DFT results

## Sr4BaO5 (I4/mmm)
rigid-ion Morse (force field) results
unit cell volume: 356.6 Å³
number of atoms in the cell: 20
volume per atom: 17.83 Å³

## vacancy-ordered double perovskite Cl₆Cs₂Zr
DFT (PBE) results
unit cell volume: 1247 Å³
number of atoms in the cell: 36
volume per atom: 34.65 Å³

## antiperovskite Sc3AlC (Pm-3m)
SCAN+rVV10 results
volume of the conventional unit cell: 90.97 Å³
number of atoms in the cell: 5
volume per atom: 18.19 Å³

## rocksalt NV
GFN1-xTB (tight binding) results
volume of the unit cell: 66.20 Å³
number of atoms in the cell: 8

## TaW₅ (Cmmm, orthorhombic)
EAM (force field) results
conventional cell volume: 193.7 Å³
number of atoms in the cell: 12

## ScMnGa4 (Pmma)
DFT (r2SCAN) results
cell volume V: 194.6 Å³
number of formula units Z: 2

## KYAg8 (C2/m)
MACE-MPA-0 (machine-learned potential) results
unit-cell volume (20 atoms): 464.4 Å³

## AsB₂Ga₄N₄P (Cm, monoclinic)
hybrid DFT (HSE06) results
unit-cell volume (24 atoms): 284.0 Å³
volume per atom: 11.83 Å³